crystal	symmetry	case	method	remark	result
In$_{4}$Se$_{3}$ (100)	Pnnm	terminated by InSe$_{2}$ over InSe	r2SCAN+rVV10	-	tensile surface stress averaged over directions 0.8 N/m
ZnGa$_{2}$Te$_{4}$	I$\bar{4}$2m	-	r2SCAN+rVV10	-	bulk over shear modulus 1.69; longitudinal sound speed 3.50 km/s; transverse sound speed 2.02 km/s; mean sound speed 2.24 km/s; Debye temperature 215 K; minimum lattice thermal conductivity 0.43 W/(m K)
TlPb2InCl8	P2/m	-	r2SCAN+rVV10	-	hole mass (along b) 0.81 m_e; hole mass (at 4° from [10−1]) 2.0 m_e; hole mass (at 3° from [101]) 6.9 m_e
Fr$_{4}$RbBr$_{5}$	Immm	-	PET-MAD-S 1.6+D3(BJ) (machine-learned potential)	doubtful: it relaxed to a cell whose proportions differ from the given one's by over 8%	energy of formation -2.0 eV/atom
AsP	P3m1	-	r2SCAN+rVV10	-	nearest neighbours (As–P) 2.37 Å
La2ZrO5	Pnma	-	HSE06 hybrid DFT	-	calculated band gap 5.6 eV
Rh$_{2}$Ge/InAlP$_{2}$ (110)	-	-	r2SCAN meta-GGA	-	interface energy 0.412 J/m²
Pb$_{2}$CdS$_{3}$	Imm2	-	r2SCAN+rVV10	-	energy above hull 41 meV/atom; cohesive energy 3.46 eV/atom; density 6.98 g/cm³; formation energy with spin-orbit coupling -0.591 eV/atom
Ca$_{2}$Pt$_{3}$O$_{8}$	C2/m	at 600 K	r2SCAN meta-GGA	-	lattice thermal conductivity within one 100 nm grain (a) 3.4 W/(m K); lattice thermal conductivity within one 100 nm grain (b) 6.7 W/(m K); lattice thermal conductivity within one 100 nm grain (c) 7.1 W/(m K)
ordered AgSn$_{0.5}$Ge$_{0.5}$S$_{2}$	Ama2	-	r2SCAN meta-GGA	-	energy above hull 15 meV/atom; cohesive energy 3.42 eV/atom; density 4.84 g/cm³; formation energy with spin-orbit coupling -0.328 eV/atom
Ni3AsS	Pmc21	-	r2SCAN meta-GGA	-	reflectance (450 nm) 47 %; reflectance (550 nm) 57 %; reflectance (633 nm) 57 %; reflectance (650 nm) 58 %
NiCu3	C2/m	-	r2SCAN meta-GGA	-	states at the Fermi level per eV per atom of its element (Ni 3d) 0.93; states at the Fermi level per eV per atom of its element (Cu 3d) 0.13
amorphous Zn$_{20}$Sn$_{20}$O$_{60}$	-	holes trapped by the film itself	HSE06 hybrid DFT	this method missed its lab check; a learned potential made the glass	standard deviation over sites of the vertical level above valence band (charge +1 to 0) 0.14 eV
Re2SbO6	C2/c	-	r2SCAN meta-GGA	-	shear modulus 100 GPa; Young's modulus 249 GPa; Poisson ratio 0.24; density 9.01 g/cm³; hydrostatic bulk modulus 156 GPa; universal anisotropy index 1.3
Sn2P2S6	Pc	-	r2SCAN+rVV10	-	calculated band gap 2.1 eV
Sc$_{9}$HfAl$_{2}$	P4/mmm	-	r2SCAN meta-GGA	-	bulk modulus 65 GPa
ordered Ga$_{0.25}$Al$_{0.75}$P$_{0.5}$As$_{0.5}$	Cmm2	Sn dopant on a Ga site (Sn$_\text{Ga}$), 1 in 4	r2SCAN meta-GGA	-	lattice constant a 7.896 Å; lattice constant b 7.939 Å; lattice constant c 5.602 Å; mean distance from the doped site to its 4 nearest neighbours 2.596 Å; change in volume per atom 1.453 %
La$_{4}$SbS$_{3}$	Pmmm	-	r2SCAN+rVV10	-	band centre from the Fermi level (filled shells, Sb 5p) -2.52 eV; electrons per atom (filled shells, S 3p) 4.5; band centre from the Fermi level (filled shells, S 3p) -4.53 eV
Y$_{3}$GaO$_{6}$ (110)/trigonal SiO$_{2}$ (10$\bar{1}$0)	-	-	r2SCAN+rVV10	-	shortest distance across 1.62 Å
BaIr2	P4332	Cu substituting for Ir, 1 in 16	rev-vdW-DF2	doubtful: it includes the strain energy of another functional's geometry	substitution energy 1.0 eV
ZB InP	-	Si dopant on an In site paired with a C dopant on a P site (Si$_\text{In}$–C$_\text{P}$)	HSE06 hybrid DFT	shallow levels aren't counted	only stable charge 0 e
ZrTi$_{2}$N$_{4}$	Cmcm	free carriers (electrons)	HSE06 with spin–orbit coupling	-	Seebeck coefficient at 900 K (doping 1e+18 per cm³) -7 μV/K; Seebeck coefficient at 900 K (doping 1e+19 per cm³) -9 μV/K; Seebeck coefficient at 900 K (doping 1e+20 per cm³) -31 μV/K; Seebeck coefficient at 900 K (doping 1e+21 per cm³) -51 μV/K
V$_{2}$Co$_{3}$Ni	Cmmm	-	r2SCAN meta-GGA	-	energy of formation 0.0 eV/atom
RhOF	Pmmn	at 300 K	r2SCAN+rVV10	-	median speed (heat carriers along the worst direction) 1.4 km/s; median lifetime (heat carriers along the worst direction) 25 ps